Crystal & Symmetry & Functional & Energy above hull [meV/atom] & Cohesive energy [eV/atom] & States at Fermi level [per eV per atom] & Unenhanced Sommerfeld coefficient [mJ/(mol K²)] & Density [g/cm³] \\
\hline
Ca3MnSc3Se8 & R-3m & r²SCAN & 60 & 4.70 & 0.24 & 8.5 & 4.35 \\